We ran DFT-HSE06 on Pb on Bi's site in LuBiO3 in Pnma (remark: further charges may be stable) and found that its transition level (−/+) above E$_{v}$ is 0.91 eV and its transition level (−/+) below E$_{c}$ is 3.05 eV.

We ran DFT-r2SCAN on ZrCu$_{2}$Ge$_{2}$ in I4/mmm, no. 139 and found that its volume per atom is 15.4 Å³/atom.

When La$_{2}$OS$_{2}$ in Pnma, no. 62 is calculated with DFT-r2SCAN (remark: without LO-TO splitting), the highest phonon wavenumber at q = 0 (without LO–TO splitting) is 473 cm-1.

When SrAgScSe$_{3}$ in C2/m, no. 12 is calculated with DFT-r2SCAN, the energy separation ΔE to the next valence band is 0.54 eV.

We ran DFT-r2SCAN on BaMgGa$_{3}$ in Cmcm, no. 63 and found that its unscreened Drude plasma frequency ħω_p is 3.34 eV, its unscreened plasma energy (minimum over polarisation directions) is 2.58 eV, its lowest plasmon excitation energy is 11.16 eV, its α$_{s}$ (opaque sample) is 47 %, its T$_{lum}$ (film thickness 10 nm) is 25 % and its bandwidth of hyperbolic dispersion is 0.00 eV.

When Fe$_{5}$Rh$_{3}$ in Cmmm, no. 65 is calculated with r²SCAN + SOC, the MAE per unit volume is 0.082 MJ/m³, the MAE is 0.011 meV per magnetic atom, the anisotropy field is 0.099 T, the κ (magnetic hardness) is 0.15, the BH_max limit is 155 kJ/m³ and the total spin magnetisation (μ₀M_spin) is 2.08 T.

When Hf$_{2}$FeIr in P4/mmm, no. 123 is calculated with DFT-r2SCAN, the average net Bader charge per Hf atom is 1.51 e, the average net Bader charge per Fe atom is -1.19 e and the average net Bader charge per Ir atom is -1.83 e.

When PrAsS in Pnma is calculated with r²SCAN + SOC (remark: The undoped crystal's own electrons and holes change the coefficient by 10 μV/K or more up to 10¹⁸ per cm³ at 300 K, up to 10¹⁹ at 600 K and up to 10²⁰ at 900 K, and the second set's often at heavier doping and lower temperature too. Those values, of which some even have their sign reversed, hang on the gap, and on giving electrons and holes the same relaxation time. r2SCAN usually makes a gap too narrow. In the DFT code and without spin-orbit coupling, HSE06 gives these bands a gap of 0.05 eV), the intrinsic S$_{cc}$(300 K) is 83 uV/K, the intrinsic S$_{cc}$(600 K) is 54 uV/K and the intrinsic S$_{cc}$(900 K) is 18 uV/K.

We ran RPA+ on HSE06's orbitals on rubidium vacancy diffusion in rock salt RbI (1- charge state) and found that its E$_{m}$ (shortest jump, 5.23 Å) is 0.63 eV.

When LiPa$_{5}$Se$_{8}$ in I$\bar{4}$, no. 82 is calculated with DFT-r2SCAN, the net magnetization is 0.35 T and the spin polarization at the Fermi level is 78 %.

When Bi$_{2}$In$_{3}$S$_{7}$ in Cmc2$_{1}$, no. 36 is calculated with r²SCAN+rVV10, the vibrational free energy F$_{vib}$ at T = 50 K is 27 meV/atom, the vibrational free energy F$_{vib}$ at T = 100 K is 21 meV/atom, the vibrational free energy F$_{vib}$ at T = 298 K is -37 meV/atom, the vibrational free energy F$_{vib}$ at T = 600 K is -187 meV/atom and the vibrational free energy F$_{vib}$ at T = 1000 K is -445 meV/atom.

We ran DFT-r2SCAN on Al2Si2O7 in C2/m and found that its elastic modulus c$_{44}$ is 135 GPa, its elastic modulus c$_{55}$ is 90.8 GPa, its elastic modulus c$_{66}$ is 62.7 GPa, its elastic modulus c$_{15}$ is 74.5 GPa, its elastic modulus c$_{25}$ is -5.8 GPa and its elastic modulus c$_{35}$ is -8.5 GPa.

We ran r²SCAN+rVV10 with HSE06 band edges on the tellurium vacancy in AgInTeS in Cc, no. 9 and found that its transition level (0/2+) above E$_{v}$ is 0.18 eV and its transition level (0/2+) below E$_{c}$ is 0.97 eV.

When Y$_{7}$Co$_{2}$Bi$_{2}$ in Imm2, no. 44 is calculated with DFT-r2SCAN, the V$_{zz}$(Co) is 6.41 ×10²¹ V/m², the asymmetry parameter η of the Co EFG tensor is 0.10, the Co quadrupolar coupling constant C$_{Q}$ (absolute value) is 65.1 MHz and the highest zero-field quadrupole resonance frequency of the Co nuclei is 13.9 MHz.

When Pd3AgAu in C2/m is calculated with DFT-r2SCAN, the net spin magnetisation including spin-orbit coupling is 0.00 μB per formula unit.

When TlAsTe$_{2}$ in R$\bar{3}$m, no. 166 is calculated with DFT-PBEsol (remark: doubtful: it relaxed to a cell whose proportions differ from the given one's by over 8%), the Hill-averaged shear modulus G$_{H}$ is 23.10 GPa, the Hill-averaged Young's modulus is 58.17 GPa, the ν$_{H}$ is 0.259, the v$_{L}$ (polycrystal) is 3.069 km/s, the polycrystalline transverse sound velocity is 1.750 km/s and the Debye temperature from elastic constants is 187.6 K.

We ran r²SCAN+rVV10 on Na$_{3}$Ba$_{3}$SbAs$_{2}$ in P$\bar{6}$2m, no. 189 and found that its volume per atom is 31.3 Å³/atom.

We ran r²SCAN+rVV10 on the (110) surface of Ba$_{3}$P$_{4}$ in Fdd2, no. 43 (terminated by P over Ba) and found that its displacement of surface phosphorus atoms away from the middle of the slab is -0.04 Å.

When Y5GaSi2 in I4/mcm is calculated with DFT-r2SCAN, the rigidity modulus is 41.9 GPa, the tensile modulus is 103 GPa, the Poisson's ratio ν is 0.23, the mass per unit volume is 4.75 g/cm³, the inverse volume compressibility is 63.7 GPa and the elastic anisotropy index Aᵁ is 0.41.

We ran DD-r²SCANH with spin-orbit coupling on BaO$_{2}$ in Pa$\bar{3}$, no. 205 and found that its minimum direct energy gap less the fundamental gap with the dielectric-dependent hybrid DD-r²SCANH is 0.00 eV.

We ran DFT-r2SCAN on Ta8Al in R-3 and found that its magnetic moment is 0.00 μB/atom.

We ran DFT-r2SCAN on Y$_{8}$GeSe$_{3}$S$_{3}$ in R$\bar{3}$m, no. 166 and found that its Y 4d electron count per atom (filled states) is 2.1, its Ge 4s electron count per atom (filled states) is 1.3, its mean energy of the filled germanium 4s states measured from the Fermi level is -8.64 eV, its Ge 4p electron count per atom (filled states) is 3.2, its mean energy of the filled germanium 4p states measured from the Fermi level is -2.14 eV and its Se 4p electron count per atom (filled states) is 4.6.

We ran optB88-vdW on Rb4PdPtH4 in Cmmm and found that its directional harmonic mean hole mass ⟨1/m$_{h}$*⟩⁻¹ is 0.622 mₑ.

We ran r²SCAN+U on LiCuPtO$_{4}$ in Imma, no. 74 and found that its volume per atom is 11.0 Å³/atom.

When Pd8Cu3 in C2/m is calculated with DFT-r2SCAN, the magnetic moment is 0.12 μB/atom.

We ran DFT-r2SCAN on NbMnCoAl in F$\bar{4}$3m, no. 216 and found that its energy separation ΔE to the next valence band is 0.00 eV.

When Sc2Co3Ga4 in Fmmm is calculated with DFT-r2SCAN, the volume per atom is 14.9 Å³/atom.

We ran DFT-PBEsol on TaZrMo$_{4}$ in F$\bar{4}$3m, no. 216 and found that its lowest Γ-point phonon frequency excluding acoustic modes (imaginary reported as negative) is 128.5 cm-1.

We ran r²SCAN+rVV10 on the interface between Al(001) and C-terminated tungsten carbide-structured MoC(0001) (remark: this method failed its lab check) and found that its ideal work of separation (W$_{sep}$) is 6.62 J/m^2, its work of adhesion W$_{ad}$ (at most 2γ_metal) is 2.39 J/m^2 and its wetting angle θ is 0 °.

When BaLa(BO$_{3}$)$_{2}$ in C2/c, no. 15 is calculated with DFT-r2SCAN, the rms vibrational amplitude of Ba in the a direction at 298 K is 0.109 Å, the root-mean-square displacement of barium atoms along b at 298 K is 0.106 Å, the rms displacement of Ba along c at 298 K is 0.135 Å, the rms vibrational amplitude of La in the a direction at 298 K is 0.124 Å, the root-mean-square displacement of lanthanum atoms along b at 298 K is 0.097 Å and the rms displacement of La along c at 298 K is 0.091 Å.

When LaMg$_{4}$Co in Pmma, no. 51 is calculated with DFT-r2SCAN, the Co quadrupolar coupling constant C$_{Q}$ (absolute value) is 105 MHz and the highest zero-field quadrupole resonance frequency of the Co nuclei is 22.5 MHz.

When free holes in Cu$_{3}$NbSe$_{2}$S$_{2}$ in Cmm2, no. 35 is calculated with HSE06 + SOC, the 300 K Seebeck coefficient when doped to 1e+18 carriers per cubic centimeter is 450 uV/K, the 300 K Seebeck coefficient when doped to 1e+19 carriers per cubic centimeter is 261 uV/K, the 300 K Seebeck coefficient when doped to 1e+20 carriers per cubic centimeter is 139 uV/K and the 300 K Seebeck coefficient when doped to 1e+21 carriers per cubic centimeter is 67 uV/K.